formula & symmetry & method & result & experiment \\
\hline
Sc10Ge3Si3 & P-62m & r²SCAN & rigidity modulus 75.0 GPa; modulus of elasticity in tension 177 GPa; Poisson ratio (ν) 0.18; crystal density 3.93 g/cm³; modulus of hydrostatic compression 90.5 GPa; elastic anisotropy (universal index) 0.09 & - \\
bismuth magnesium vanadium oxide BiMg$_2$VO$_6$ & No. 62 & r²SCAN & rigidity modulus 43.0 GPa; modulus of elasticity in tension 111 GPa; Poisson ratio (ν) 0.29; crystal density 5.09 g/cm³; modulus of hydrostatic compression 83.0 GPa; elastic anisotropy (universal index) 0.90 & BiMg2VO6 (Cmcm): density 5.093 g/cm³ (single crystal, calculated from X-ray cell, single-crystal X-ray diffraction) \\
aluminum tin molybdenum oxide Al$_{15}$Sn$_8$MoO$_{32}$ & No. 1 & r²SCAN & rigidity modulus 33 GPa; modulus of elasticity in tension 85 GPa & - \\
intermetallic TaNi$_3$Pd$_2$ & No. 65 & r²SCAN & rigidity modulus 87.0 GPa; modulus of elasticity in tension 230 GPa; Poisson ratio (ν) 0.32; crystal density 12.1 g/cm³; modulus of hydrostatic compression 216 GPa; elastic anisotropy (universal index) 0.54 & - \\
As4 Ge1 Y5 & No. 87 & r²SCAN & rigidity modulus 44.9 GPa; modulus of elasticity in tension 113 GPa; Poisson ratio (ν) 0.26; crystal density 5.47 g/cm³; modulus of hydrostatic compression 79.0 GPa; elastic anisotropy (universal index) 0.96 & - \\
scandium cobalt boride ScCoB$_4$ & No. 55 & r²SCAN & rigidity modulus 186 GPa; modulus of elasticity in tension 441 GPa & - \\
intermetallic Fe$_6$Co & No. 166 & r²SCAN & rigidity modulus 66 GPa & - \\
ordered Hf$_{0.5}$Zr$_{0.5}$Ga & No. 109 & r²SCAN & rigidity modulus 85.0 GPa; modulus of elasticity in tension 209 GPa; Poisson ratio (ν) 0.23; crystal density 9.03 g/cm³; modulus of hydrostatic compression 128 GPa; elastic anisotropy (universal index) 0.51 & - \\
In2 Mg1 S2 Se2 & No. 166 & r²SCAN+rVV10 & rigidity modulus 17 GPa; modulus of elasticity in tension 43 GPa & - \\
BaInF5 & P212121 & r²SCAN & rigidity modulus 30 GPa; modulus of elasticity in tension 78 GPa & - \\
C$_{18}$H$_{42}$O$_2$OsP$_2$ & No. 2 & r²SCAN+rVV10 & rigidity modulus 6.4 GPa; modulus of elasticity in tension 16.4 GPa; Poisson ratio (ν) 0.27; crystal density 1.72 g/cm³; modulus of hydrostatic compression 11.5 GPa; elastic anisotropy (universal index) 2.6 & - \\
barium copper gallium sulfide BaCu$_3$GaS$_4$ & No. 154 & r²SCAN & rigidity modulus 34.2 GPa; modulus of elasticity in tension 88.5 GPa; Poisson ratio (ν) 0.29; crystal density 4.88 g/cm³; modulus of hydrostatic compression 71.3 GPa; elastic anisotropy (universal index) 0.02 & - \\